Simulation summary

| compound | space group | method | result |
|---|---|---|---|
| AcPt₂Ge₂ | I4/mmm | r2SCAN | conventional cell volume (Z = 2) 207.0 Å³ |
| Y₂MnAuC | P4/mmm | r2SCAN | unit cell volume (5 atoms) 95.55 Å³ |
| LaYAl₂O₆ | R32 | LDA | volume of the unit cell (hexagonal axes, Z = 3) 305.5 Å³ |
| Na₃ScAs₂ | Cmmm | r2SCAN | unit cell volume (Z = 2) 357.5 Å³ |
| normal spinel magnesium orthostannate | - | HSE06 | cell volume V (56 atoms) 628.9 Å³ |
| ordered Mg₀.₂₅Zn₀.₇₅S₀.₅Se₀.₅ | R3m | HSE06 | volume of the unit cell (hexagonal axes, 24 atoms) 533.0 Å³ |
| rock salt scandium antimonide | Fm3̄m | MS2 | unit cell volume (8 atoms) 199.4 Å³; volume per atom 24.92 Å³ |
| Ta3MoSnP3 | Amm2 | r2SCAN | cell volume V (16 atoms) 269.4 Å³; volume per atom 16.84 Å³ |
| ScHf7N10 | Pm | r2SCAN | volume of the conventional unit cell 227.3 Å³; number of atoms in the cell 18 |
| BaPdAuGa | R3m | optPBE-vdW | unit cell volume (hexagonal axes) 303.6 Å³; number of atoms in the cell 12 |
| ordered Al₀.₂₅In₀.₇₅N | P6₃mc | PBEsol | unit cell volume (16 atoms) 225.3 Å³ |
| LaBiScAlO6 | I-4 | PBEsol | conventional cell volume (20 atoms) 235.8 Å³ |